When tetragonal Ca3Ta2O8 (space group I41/a, #88) is calculated with r2SCAN meta-GGA, the shortest Ta–O distance is 1.88 angstrom and the shortest Ca–O distance is 2.17 angstrom.
We ran r2SCAN+rVV10 on monoclinic CsScSiS4 (space group P21/m, #11) and found that its shortest Si–S distance is 2.09 angstrom, its shortest Sc–S distance is 2.55 angstrom and its shortest Cs–S distance is 3.30 angstrom.
We ran r2SCAN+rVV10 on triclinic C10H13Cl3S2Se (space group P-1, #2) and found that its shortest C–H distance is 1.08 angstrom, its shortest C–C bond length is 1.39 angstrom, its shortest C–S distance is 1.80 angstrom, its shortest Se–Cl distance is 2.29 angstrom and its shortest H–Cl distance is 2.54 angstrom.
We ran r2SCAN+rVV10 on tetragonal CsLi2TeCl (space group I4mm, #107) and found that its shortest Li–Cl distance is 2.60 angstrom, its shortest Li–Te distance is 2.67 angstrom and its shortest Cs–Te distance is 3.84 angstrom.
We ran r2SCAN meta-GGA on monoclinic PdCuSb4 (space group P21/c, #14) and found that its shortest Cu–Sb distance is 2.66 angstrom and its shortest Pd–Sb distance is 2.69 angstrom.
When C12H17AlK4O18 (space group P-1) is calculated with r2SCAN+rVV10, the shortest H–O distance is 0.97 angstrom, the shortest H–C distance is 1.09 angstrom, the shortest C–O distance is 1.24 angstrom, the shortest Al–O distance is 1.83 angstrom and the shortest K–O distance is 2.72 angstrom.
When Li6Rh2O7 (space group P-1) is calculated with r2SCAN meta-GGA, the shortest Li–O distance is 1.90 angstrom and the shortest Rh–O distance is 1.91 angstrom.
We ran r2SCAN+rVV10 on monoclinic YInI6 (space group C2, #5) and found that its shortest In–I distance is 2.93 angstrom and its shortest Y–I distance is 3.02 angstrom.
When rhombohedral Hf4TiN5 (space group R-3m, #166) is calculated with r2SCAN meta-GGA, the shortest Ti–N distance is 2.19 angstrom and the shortest Hf–N distance is 2.22 angstrom.
When CuNbSe2 (space group P21/m) is calculated with r2SCAN meta-GGA, the shortest Cu–Se distance is 2.41 angstrom and the shortest Nb–Se distance is 2.59 angstrom.
We ran r2SCAN meta-GGA on Mo5FeRh6 (space group Immm) and found that its shortest Fe–Rh distance is 2.70 angstrom, its shortest Mo–Rh distance is 2.71 angstrom and its shortest Mo–Mo bond length is 2.72 angstrom.
We ran r2SCAN meta-GGA on In2Sn5 (space group Immm) and found that its shortest In–Sn distance is 3.11 angstrom and its shortest Sn–Sn bond length is 3.18 angstrom.
When tetragonal CrPd9In2 (space group P4/mmm, #123) is calculated with r2SCAN meta-GGA, the shortest Cr–Pd distance is 2.74 angstrom, the shortest Pd–Pd bond length is 2.74 angstrom and the shortest Pd–In distance is 2.80 angstrom.
When monoclinic Ba4Pd2Ag5 (space group P2/m, #10) is calculated with r2SCAN meta-GGA, the shortest Pd–Pd bond length is 2.70 angstrom, the shortest Pd–Ag distance is 2.76 angstrom, the shortest Ag–Ag bond length is 2.77 angstrom and the shortest Ba–Pd distance is 3.29 angstrom.
We ran r2SCAN meta-GGA on tetragonal Pt12Al3Sb (space group P4/mmm, #123) and found that its shortest Pt–Al distance is 2.71 angstrom, its shortest Pt–Pt bond length is 2.74 angstrom and its shortest Pt–Sb distance is 2.77 angstrom.
We ran r2SCAN meta-GGA on orthorhombic SrYPd10 (space group Pmmm, #47) and found that its shortest Pd–Pd bond length is 2.63 angstrom, its shortest Y–Pd distance is 2.96 angstrom and its shortest Sr–Pd distance is 3.13 angstrom.
When monoclinic KNa2RhF6 (space group P21/c, #14) is calculated with r2SCAN meta-GGA, the shortest Rh–F distance is 1.97 angstrom, the shortest Na–F distance is 2.25 angstrom and the shortest K–F distance is 2.43 angstrom.
When Ca3Cr2O8 (space group C2) is calculated with r2SCAN+U, the shortest Cr–O distance is 1.67 angstrom and the shortest Ca–O distance is 2.28 angstrom.
We ran r2SCAN meta-GGA on tetragonal VMnIr6 (space group P4/mmm, #123) and found that its shortest Ir–Ir bond length is 2.67 angstrom, its shortest V–Ir distance is 2.68 angstrom and its shortest Mn–Ir distance is 2.70 angstrom.
We ran r2SCAN meta-GGA on cubic SrCaPtAg (space group F-43m, #216) and found that its shortest Ca–Pt distance is 3.17 angstrom, its shortest Sr–Ag distance is 3.17 angstrom and its shortest Sr–Pt distance is 3.17 angstrom.
When monoclinic Lu15YO24 (space group C2, #5) is calculated with r2SCAN meta-GGA, the shortest Lu–O distance is 2.19 angstrom and the shortest Y–O distance is 2.23 angstrom.
When triclinic C13H9AlBCl6N (space group P-1, #2) is calculated with r2SCAN+rVV10, the shortest H–C distance is 1.08 angstrom, the shortest C–C bond length is 1.37 angstrom, the shortest N–C distance is 1.38 angstrom, the shortest N–B distance is 1.50 angstrom, the shortest B–Cl distance is 1.72 angstrom and the shortest Al–Cl distance is 2.13 angstrom.
We ran r2SCAN meta-GGA on orthorhombic Sr2Pd3Sn5 (space group Ibam, #72) and found that its shortest Pd–Sn distance is 2.64 angstrom and its shortest Sr–Sn distance is 3.28 angstrom.
We ran r2SCAN meta-GGA on orthorhombic Cu2O(AsO4) (space group Pnnm, #58) and found that its shortest As–O distance is 1.68 angstrom and its shortest Cu–O distance is 1.85 angstrom.